DFT results

formula; space group; method; remark; magnetic moment [μB per formula unit]
cubic Sr2RuBiO6; Fm-3m; r²SCAN; not the ground state; 3.0
rhombohedral CrAlCl6; R-3; PBEsol+U+SOC; another spin order may be lower; 3.00
rhombohedral Tl2Ca2Se3; R-3m; PBE; -; 0.00
cubic RhCo3C; Pm-3m; r2SCAN+SOC; another spin order may be lower; 6.36
rhombohedral As2Te2S; R-3m; r2SCAN+rVV10; -; 0.00
orthorhombic ZnPdPt2O6; Cmmm; r²SCAN; -; 0.00
tetragonal Mn5Co3As2; P42/mmc; r²SCAN; -; 0.00
triclinic Cu2GaAlSeS3; P1; r²SCAN; -; 0.00